First-principles data

Mo0.75W0.25S2 on SnSe2
functional: r2SCAN+rVV10 with HSE06 band edges
CBO (Mo$_{0.75}$W$_{0.25}$S$_2$ relative to SnSe$_2$): 0.963 eV

WSeS on Mo0.5W0.5S2
functional: r2SCAN+rVV10 with HSE06 band edges
CBO (WSeS relative to Mo$_{0.5}$W$_{0.5}$S$_2$): -0.00277 eV

BiOI/SnSe$_2$ van der Waals heterostructure
functional: r2SCAN+rVV10 with HSE06 band edges
CBO (BiOI relative to SnSe$_2$): 0.253 eV

SbI$_3$/WS$_2$ van der Waals heterostructure
functional: r2SCAN+rVV10 with HSE06 band edges
CBO (SbI$_3$ relative to WS$_2$): -0.232 eV